crystal	space group	system	functional	result
Ca3Ti2O7	Cmc21	Ti 2p3/2 core level	HSE06 hybrid DFT	binding energy below the valence band edge 455.09 eV
HfMgBi₂O₆	P2₁/c	Mg 2p3/2 level	HSE06 hybrid DFT	binding energy below the valence band edge 47.61 eV
MgZn3Se4	P-43m	Mg 2p core level, reference: magnesium, in space group 194	r2SCAN meta-GGA	binding energy below the valence band edge 49.32 eV; XPS chemical shift -0.18 eV; initial-state component of the XPS chemical shift -1.39 eV; screening contribution to the core-level shift 1.21 eV
Ni₄CaO₈	R3̄m	O 1s level	r2SCAN+U	binding energy below the valence band edge 528.86 eV
Ag₃PO₄ (silver phosphate)	P4̄3n	Ag 3d level, reference: silver, in space group 225	r2SCAN meta-GGA	binding energy below the valence band edge 367.29 eV; XPS chemical shift -1.01 eV; initial-state component of the XPS chemical shift -2.62 eV; screening contribution to the core-level shift 1.61 eV
chalcopyrite zinc tin phosphide	-	Zn 2p3/2 level	HSE06 hybrid DFT	binding energy below the valence band edge 1018.29 eV
Sn₅O₆	P2₁/c	Sn 3d5/2 level	HSE06 hybrid DFT	binding energy below the valence band edge 482.57 eV